Computed values

PbHg3SeTe3 (R3m) was studied in HSE06 hybrid DFT, where its conventional cell volume (hexagonal axes) equals 876.4 Å³ and its number of formula units Z equals 3.

Within r²SCAN+rVV10, Ba2SrWO6 (R-3) is found to have a conventional cell volume (hexagonal axes, Z = 3) of 469.8 Å³.

Within DFT (PBE), CrHSeS (I41md) is found to have a conventional cell volume of 569.9 Å³ and a number of formula units Z of 8.

Within r2SCAN meta-GGA, Cd3Hg2S3Se2 (C2) is found to have a conventional cell volume (20 atoms) of 539.5 Å³.